Computed values

1. a-La₀.₆P₀.₄O₁.₁₆N₀.₅ on 4H-SiC: r2SCAN with hybrid band edges (remark: a learned potential made the glass) hole barrier 0.633 eV
2. a-Al₂O₃ with a Tl₃W overlayer: r2SCAN with HSE06 band edges (remark: a learned potential made the glass; doubtful) hole barrier 4.347 eV
3. a-Mg₂Y₂O₅ on GaN: r2SCAN with hybrid band edges (remark: a learned potential made the glass) hole barrier 1.286 eV
4. a-Al₂O₃ with a largely disordered CaZr overlayer: r2SCAN with HSE06 band edges (remark: a learned potential made the glass; doubtful) hole barrier 5.342 eV